First-principles data

According to the study of doping limits (r2SCAN, against HSE06's band edges), ZnGa2GeN4 (space group I-42m) has an n-type Fermi-level pinning position below the conduction band edge of 0.28 eV, an E_F − E_V at the p-type doping limit of 1.76 eV and a larger of the n-type and p-type doping limits of 1.76 eV.